Calculated properties

trigonal SnPb2STe2 (P-3m1) by DFT-PBEsol -> volume of the conventional unit cell (Z = 1) 179.6 Å³